At the HSE12s level, Co2SrZr (P4/mmm, no. 123) (remark: doubtful) shows a unit cell volume (4 atoms) of 87.64 Å³. At the r2SCANh level, Ba3CaMg5Bi6 (P31m) shows a unit cell volume (15 atoms) of 529.5 Å³. According to DFT-PBEsol, Ag2V (P6/mmm, no. 191) (remark: not the ground state; doubtful) has a unit cell volume (Z = 1) of 46.63 Å³. At the DFT-PBEsol level, zinc nitride fluoride (Zn2NF) (Fddd, no. 70) (remark: doubtful: it relaxed to a cell whose proportions differ from the given one's by over 8%) shows a unit cell volume (Z = 8) of 351.5 Å³ and a volume per atom of 10.98 Å³. According to TM, CrRuFeAl (F-43m) has a unit cell volume (Z = 4) of 192.9 Å³. At the BEEF-vdW level, C5Nb4Ta (I4/m, no. 87) shows a unit cell volume of 225.4 Å³ and a number of formula units Z of 2. At the DFT-r2SCAN level, AgB2CuSe4 (I-4, no. 82) shows a unit cell volume (16 atoms) of 289.1 Å³. At the DFT-r2SCAN level, Pd4SnY2 (R-3m, no. 166) shows a unit cell volume (hexagonal axes, 21 atoms) of 422.2 Å³. According to DFT-PBEsol, GeSi3 (Cc, no. 9) has a unit cell volume of 299.3 Å³ and a number of formula units Z of 4. At the DFT-r2SCAN level, K2N8Ta5 (P2/m, no. 10) shows a unit cell volume (15 atoms) of 189.6 Å³. According to DFT-r2SCAN, GeS2Sc3 (Immm, no. 71) has a unit cell volume (12 atoms) of 226.7 Å³. According to DFT-PBEsol, GaIn2NSb2 (P3m1, no. 156) has a unit cell volume (12 atoms) of 306.7 Å³. At the DFT-PBEsol level, Pb3ZnS4 (P-43m) shows a unit cell volume of 241.0 Å³, a number of formula units Z of 1 and a volume per atom of 30.13 Å³. At the DFT-r2SCAN level, Cs3Cu8Se6 (C2/m, no. 12) shows a unit cell volume of 765.3 Å³, a number of atoms in the cell of 34 and a volume per atom of 22.51 Å³. At the DFT-PBEsol level, Au2Ti (P4/nmm, no. 129) shows a unit cell volume (Z = 2) of 99.98 Å³ and a volume per atom of 16.66 Å³. At the PET-OMAD-S (machine-learned potential) level, B1 scandium antimonide shows a unit cell volume (Z = 4) of 195.4 Å³ and a volume per atom of 24.42 Å³. At the DFT-r2SCAN level, Cs2KMnO4 (P21/m, no. 11) shows a unit cell volume of 341.1 Å³ and a number of atoms in the cell of 16. At the rVV10 level, F8InPd2 (C2/m, no. 12) shows a unit cell volume of 307.2 Å³ and a number of formula units Z of 2. According to SCAN, AgCd2GaS4 (Pmn21) has a unit cell volume of 372.2 Å³ and a number of atoms in the cell of 16. At the revPBE+D3 level, γ-lithium aluminate shows a unit cell volume of 165.6 Å³ and a number of atoms in the cell of 16. At the SevenNet-l3i5 (machine-learned potential) level, SrHF (F-43m) shows a unit cell volume of 196.5 Å³, a number of atoms in the cell of 12 and a volume per atom of 16.37 Å³. According to DFT-r2SCAN, Ta6CN5 (Amm2) has a unit cell volume (24 atoms) of 276.7 Å³ and a volume per atom of 11.53 Å³. At the DFT-PBE level, KNO3Si2 (Ama2, no. 40) shows a unit cell volume (28 atoms) of 394.2 Å³. At the DFT-PBEsol level, K2CdGeS4 (I-4) shows a unit cell volume (Z = 2) of 423.0 Å³. At the DFT-PBEsol level, titanium digermanide (TiGe2) (I4/mmm, no. 139) shows a unit cell volume of 94.44 Å³, a number of formula units Z of 2 and a volume per atom of 15.74 Å³. According to PET-MAD-S 1.6+D3(BJ) (machine-learned potential), AlSSbSi (P3m1, no. 156) has a unit cell volume of 99.89 Å³, a number of atoms in the cell of 4 and a volume per atom of 24.97 Å³. According to DFT-r2SCAN, GeMgN4TiZn (I-4, no. 82) has a unit cell volume of 190.2 Å³ and a number of atoms in the cell of 16. At the r2SCAN+rVV10 level, PbSi2Ge3 (Imm2) shows a unit cell volume (Z = 2) of 289.3 Å³. At the MACE-MPA-0 (machine-learned potential) level, AuSn (P21/m, no. 11) shows a unit cell volume (Z = 2) of 91.42 Å³ and a volume per atom of 22.85 Å³. According to DFT-r2SCAN, GaHfNi2 (Fm-3m, no. 225) has a unit cell volume of 218.6 Å³ and a number of atoms in the cell of 16. According to DFT-r2SCAN, MgGa2SeS2Te (P1) has a unit cell volume of 179.3 Å³ and a number of formula units Z of 1. At the PET-OMAD-S (machine-learned potential) level, AuLaO2 (R-3m, no. 166) shows a unit cell volume (hexagonal axes, Z = 3) of 227.0 Å³.